Computed values

| Compound | Space group | Case | Method | Remark | Formation energy with Fermi level in mid gap [eV] |
|---|---|---|---|---|---|
| scandium gallium nitride ScGa3N4 | No. 8 | Ga(Sc), in the growth that favours it most | r²SCAN with HSE06 band edges | Its formation energy is below zero at every Fermi level, so either the crystal takes up this defect in bulk, or a competing phase that would limit it isn't listed | -1.12 |